At the r2SCAN meta-GGA level, TaNb3Ru6 [P21/m] shows a hull distance of 64 meV atom⁻¹, an atomization energy per atom of 6.77 eV atom⁻¹, a DOS at the Fermi level of 0.58 per eV per atom, a band value of the electronic specific heat coefficient of 13.7 mJ/(mol K²), a density of 11.47 g/cm3 and a formation energy with SOC of -0.266 eV atom⁻¹.

According to r2SCAN meta-GGA, HfMnC [P-62m] has a hull distance of 470 meV atom⁻¹, an atomization energy per atom of 5.99 eV atom⁻¹, a DOS at the Fermi level of 0.33 per eV per atom, a band value of the electronic specific heat coefficient of 2.37 mJ/(mol K²), a density of 12.24 g/cm3 and a formation energy with SOC of -0.257 eV atom⁻¹.

At the PBEsol+DMFT level, CrMoAs2 [Pmc21] shows a Sommerfeld coefficient γ of 15.996 mJ/(mol K²).

At the PBEsol+DMFT level, MgTiAg4 [Cmmm] shows a Sommerfeld coefficient γ of 8.412 mJ/(mol K²).

According to r2SCAN meta-GGA, InGa7As8 [F-43m] has an isochoric molar heat capacity at 50 K of 112 J/(mol K), an isochoric molar heat capacity at 100 K of 240 J/(mol K), an isochoric molar heat capacity at 200 K of 344 J/(mol K), an isochoric molar heat capacity at 298 K of 373 J/(mol K), an isochoric molar heat capacity at 600 K of 392 J/(mol K) and an isochoric molar heat capacity at 1000 K of 397 J/(mol K).

According to PBEsol+DMFT, CdPtPd2 [P4/mmm] has a Sommerfeld coefficient γ of 6.388 mJ/(mol K²).

At the r2SCAN meta-GGA level, Sr3Au2In7 [R-3m] shows a hull distance of 92 meV atom⁻¹, an atomization energy per atom of 2.93 eV atom⁻¹, a DOS at the Fermi level of 0.41 per eV per atom, a band value of the electronic specific heat coefficient of 11.6 mJ/(mol K²), a density of 7.56 g/cm3 and a formation energy with SOC of -0.516 eV atom⁻¹.

According to r2SCAN meta-GGA, LiSr2Ge3 [Pnnm] has a hull distance of 0.0 meV atom⁻¹, an atomization energy per atom of 3.45 eV atom⁻¹, a DOS at the Fermi level of 0.18 per eV per atom, a band value of the electronic specific heat coefficient of 2.58 mJ/(mol K²) and a density of 4.38 g/cm3.

At the PET-OMAD-S (machine-learned potential) level, CaLaAsTe [R3m] shows a lowest ω_opt(Γ) (< 0 if imaginary) of 89.25 cm^-1, a mean linear thermal expansivity at 300 K of 14.01 ×10⁻⁶ K⁻¹, an in-plane (⊥ c) coefficient of linear thermal expansion at 300 K of 1.112 ×10⁻⁶ K⁻¹, a linear thermal expansion coefficient parallel to the c axis at 300 K of 39.81 ×10⁻⁶ K⁻¹, a Grüneisen coefficient at a temperature of 300 K of 1.371 and a heat capacity at constant pressure (300 K) of 98.48 J/(mol K).

According to r2SCAN meta-GGA, Sc3AgGa5 [P-62m] has a hull distance of 0.0 meV atom⁻¹, an atomization energy per atom of 3.82 eV atom⁻¹, a DOS at the Fermi level of 0.45 per eV per atom, a band value of the electronic specific heat coefficient of 9.54 mJ/(mol K²) and a density of 6.13 g/cm3.

At the r2SCAN meta-GGA level, FeAgAl2 [P4/mmm] shows a hull distance of 41 meV atom⁻¹, an atomization energy per atom of 3.83 eV atom⁻¹, a DOS at the Fermi level of 0.30 per eV per atom, a band value of the electronic specific heat coefficient of 2.84 mJ/(mol K²) and a density of 6.46 g/cm3.

At the PBEsol+DMFT level, 1T-NbS2 [P-3m1] shows a Sommerfeld coefficient γ of 5.187 mJ/(mol K²). In the lab, NbS2 (2H, P63/mmc) shows a Sommerfeld coefficient of 18 mJ/(mol K²) (approximate value).

According to PBEsol+DMFT, TaNbW2 [Pmmm] (-1.5% biaxial strain parallel to (001)) has a Sommerfeld coefficient γ of 6.284 mJ/(mol K²).

At the PBEsol+DMFT level, CaRhCoP2 [I-4m2] (at 12 GPa) shows a Sommerfeld coefficient γ of 9.035 mJ/(mol K²).

At the a learned potential, harmonic, on a structure that the potential relaxed and DFT didn't level, Mg2Ga2Te5 [P-3m1] shows a MLIP ratio of the top to the bottom of the first phonon gap (1 if gapless) of 1.06, a ZPE (MLIP) of 25.2 meV atom⁻¹ and a vibrational entropy at 298 K from a machine-learning potential of 361.8 J/(mol K).

According to PET-OMAD-S (machine-learned potential), A15 Mo3Ge [Pm-3n] has a mean linear thermal expansivity at 300 K of 6.370 ×10⁻⁶ K⁻¹, a Grüneisen coefficient at a temperature of 300 K of 1.719, a heat capacity at constant pressure (300 K) of 93.20 J/(mol K) and an entropy at 298.15 K of 112.84 J/(mol K).